First-principles data

Calculations on MnTh2N4 (space group I4/mmm, no. 139) with PBEsol+DMFT at 600 K, paramagnetic yield an instantaneous local moment by DMFT of 2.99 μB, a lasting local moment by DMFT of 2.68 μB and a paramagnet's gap by DMFT of 0.0 eV.